BiIr2S2Sb (P21); r2SCAN+rVV10; unit cell volume 228.4 Å³; number of formula units Z 2
Co5NiPt4 (Cmmm); DFT (PBEsol); unit cell volume (20 atoms) 249.3 Å³
GaPd7 (Fm-3m); SOGGA; unit cell volume (32 atoms) 456.3 Å³
BeRbSe3V (Cmcm); DFT (r2SCAN); unit cell volume 570.0 Å³; number of formula units Z 4
OTi (P-6m2); r2SCAN+U; unit cell volume 19.36 Å³; number of formula units Z 1; volume per atom 9.680 Å³
Fe8ScSi4Ti3 (Pm-3m); DFT (r2SCAN); unit cell volume (Z = 1) 183.7 Å³; volume per atom 11.48 Å³
N3Pt2Ti4 (P-3m1); DFT (r2SCAN); unit cell volume (Z = 1) 104.1 Å³; volume per atom 11.57 Å³
HgS4Sb2 (C2/m); r2SCAN+rVV10; unit cell volume 378.3 Å³; number of atoms in the cell 14